Calculated properties

Within r2SCAN, a neutral Sb vacancy in FeSbO4 (Cmmm) (24-atom cell, from the pure elements) (remark: doubtful: it includes the strain energy of another functional's geometry) is found to have a defect formation energy of 10.51 eV.